First-principles data

Compound & Space group & System & Functional & Remark & Result & experiment \\
\hline
BaMgTe$_{2}$O$_{7}$ & No. 40 & - & r²SCAN & - & phonon contribution to the Helmholtz free energy (T = 50 K) 66 meV per atom; phonon contribution to the Helmholtz free energy (T = 100 K) 64 meV per atom; phonon contribution to the Helmholtz free energy (T = 200 K) 54 meV per atom; phonon contribution to the Helmholtz free energy (T = 298 K) 37 meV per atom; phonon contribution to the Helmholtz free energy (T = 600 K) -53 meV per atom; phonon contribution to the Helmholtz free energy (T = 1000 K) -227 meV per atom & - \\
zinc-blende gallium(III) antimonide & - & diffusion of interstitial Be, 2+ charge state & RPA+ on r2SCAN's orbitals & r2SCAN's barrier changed by +0.40 eV from the smaller supercell to the larger, so it may not be converged in the cell's size & energy barrier for migration in three dimensions 0.36 eV & - \\
MoReS$_{4}$ & No. 6 & - & rVV10 & - & Voigt–Reuss–Hill shear modulus 32.53 GPa; Hill Young's modulus E$_{H}$ 81.61 GPa; Poisson's ratio (Hill) 0.254 & - \\
LaFe$_{3}$CoSb$_{12}$ & No. 148 & temperature: 300 & r²SCAN & - & c-axis lattice thermal conductivity at 300 K from the Boltzmann transport equation with r2SCAN 3.88 W/mK & LaFe3CoSb12 (filled skutterudite, Im-3): thermal conductivity 1.6 W/(m K) (298 K) \\
LaSeS & P21/c & - & r²SCAN & - & average QTAIM charge of La 1.90 e; average QTAIM charge of Se -0.60 e; average QTAIM charge of S -1.29 e & - \\
filled skutterudite Ru4CeP12 & - & - & r2SCAN+D3 & - & formation energy from the elements -0.81 eV per atom & - \\
Y$_{6}$In$_{2}$O & No. 225 & - & r²SCAN & - & μ$_{0M}$ 0.18 T; spin polarisation at the Fermi level 62 % & - \\
LiVCoAl & No. 216 & - & HSE & - & computed E$_{g}$ 0.96 eV & - \\
Fm-3m YP(100) on Pn-3m SiC2N4(100) & - & - & r2SCAN+rVV10 with HSE06 band edges & this method failed a lab check: a barrier's change between two metals on one substrate & n-type SBH 3.24 eV; p-type SBH 2.32 eV & - \\
ScSbTe & No. 62 & - & r2SCAN+rVV10 & - & volume 25.2 Å3/atom & - \\
ordered Mo$_{0.25}$W$_{0.75}$Te$_{2}$ & No. 8 & - & r2SCAN+D3(BJ) & - & formation energy from the elements -0.16 eV per atom & - \\
Ba2SiTe4 & P21/m & - & r2SCAN+rVV10 & - & heat capacity per unit mass at constant volume and 298 K 0.206 kJ/(kg K) & - \\